{"formula": "C₄HN₅", "sg": "P2₁/c", "case": "+1% axial strain in the [100] direction", "xc": "r²SCAN+D3(BJ)", "longest H bond length in the first coordination shell [Å]": 1.023}